Simulation summary

Crystal & Space group & Functional & Remark & Result \\
\hline
YRhSn & Pnma & r²SCAN & - & field gradient Vzz (Y) -4.18 ×10²¹ V/m²; field gradient's asymmetry (Y) 0.73; field gradient Vzz (Rh) 5.39 ×10²¹ V/m²; field gradient's asymmetry (Rh) 0.75; field gradient Vzz (Sn) 7.82 ×10²¹ V/m²; field gradient's asymmetry (Sn) 0.27 \\
Zr$_2$S$_3$ & P$\bar{3}$1c & r²SCAN & - & energy of formation -1.8 eV per atom \\
LaS2 & Pnma & r²SCAN & without LO-TO splitting & top optical phonon 444 cm⁻¹ \\
Ag$_2$P$_2$O$_7$ & C2/c & r²SCAN & - & mean Bader basin volume (Ag) 17.6 Å³; mean Bader basin volume (P) 2.9 Å³; mean Bader basin volume (O) 15.3 Å³ \\